When In2CuMnS4 [Amm2] is calculated with DFT-PBEsol, the volume of the conventional unit cell is 349.2 Å³ and the number of atoms in the cell is 16.
When AlBAsSb [R3m] is calculated with PBE+D3(BJ), the unit cell volume (hexagonal axes, Z = 3) is 248.1 Å³ and the volume per atom is 20.67 Å³.
We ran DFT-PBEsol on alpha-cristobalite silicon(IV) oxide and found that its unit cell volume is 179.2 Å³ and its number of formula units Z is 4.
We ran r2SCAN+U on Na4AlV3O8 [C2/m] and found that its conventional cell volume (32 atoms) is 327.4 Å³.
We ran PET-OMat-S (machine-learned potential) on cobalt nickel silicide (CoNiSi) [F-43m] and found that its conventional cell volume (12 atoms) is 153.9 Å³ and its volume per atom is 12.83 Å³.
We ran DFT (r2SCAN) on Mg7Cd3Se2S8 [P3m1] and found that its unit cell volume is 482.6 Å³ and its number of atoms in the cell is 20.
When L21 Ru$_{2}$TiGe is calculated with DFT (r2SCAN), the cell volume V (16 atoms) is 220.3 Å³.
We ran rVV10 on niobium tin sulfide (NbSn$_{3}$S$_{8}$) [C2/m] and found that its volume of the unit cell (Z = 2) is 554.1 Å³.